{"compound": "barium monoferrite", "space_group": "#36", "method": "r2SCAN+U with independent particles and r2SCAN+U's gap", "Abbe number": 12.2, "spread of the onset of absorption between polarisations [eV]": 0.01, "electronic permittivity by independent particles": 4.22, "absorption coefficient at 589 nm [per μm]": 0.00, "limiting solar efficiency of a film 30 nm thick [%]": 0.49}
{"compound": "Fe₃Nb₂Si", "space_group": "#194", "method": "r2SCAN + SOC", "orbital moments (spins along a, Nb) [μB]": -0.002}